Within r²SCAN, Ba2SrPt9 [R-3m] is found to have a shear modulus of 52.3 GPa, a Young's modulus of 139 GPa, a Poisson ratio of 0.33, a density of 14.6 g/cm³, a hydrostatic bulk modulus of 136 GPa and a universal anisotropy index of 0.16.
Within r²SCAN+U, Sr4Fe3O10 [I4/mmm] is found to have a shear modulus of 85 GPa and a Young's modulus of 214 GPa.
Within r²SCAN, zirconium tantalum carbide (ZrTa3C4) [Cmmm] is found to have a shear modulus of 222 GPa and a Young's modulus of 538 GPa.
Within r²SCAN+U, strontium copper oxide (Sr16Cu8O23) [P-1] is found to have a shear modulus of 57 GPa and a Young's modulus of 145 GPa.
In the lab, InPS4 (tetragonal, I-4) shows a density of 3.177 g/cm³ (calculated from X-ray cell). InPS4 [C2/m] was studied in r²SCAN+rVV10, where its shear modulus equals 15.0 GPa, its Young's modulus equals 38.0 GPa, its Poisson ratio equals 0.27, its density equals 3.33 g/cm³, its hydrostatic bulk modulus equals 22.7 GPa and its universal anisotropy index equals 2.2.
the La-Sc compound La3Sc [Pm-3m] was studied in r²SCAN, where its shear modulus equals 19.3 GPa, its Young's modulus equals 47.9 GPa, its Poisson ratio equals 0.24, its density equals 5.67 g/cm³, its hydrostatic bulk modulus equals 30.4 GPa and its universal anisotropy index equals 0.39.
the Ba-Sr-Al-Sn compound Ba2Sr3Al5Sn [P-6m2] was studied in r²SCAN, where its shear modulus equals 20.8 GPa, its Young's modulus equals 52.1 GPa, its Poisson ratio equals 0.25, its density equals 3.93 g/cm³, its hydrostatic bulk modulus equals 34.7 GPa and its universal anisotropy index equals 0.12.
Ba2Cu4Sb3As [P-4m2] was studied in r²SCAN, where its shear modulus equals 30.4 GPa, its Young's modulus equals 78.9 GPa, its Poisson ratio equals 0.30, its density equals 7.07 g/cm³, its hydrostatic bulk modulus equals 65.6 GPa and its universal anisotropy index equals 0.11.